trigonal Ti3NbAl2N2 (P3m1) | r²SCAN | R at 589 nm: 44.75 % | RI at 589 nm: 3.612 | extinction coefficient κ (λ = 589 nm): 2.209 | RI at 193 nm: 1.715 | extinction coefficient κ (λ = 193 nm): 2.593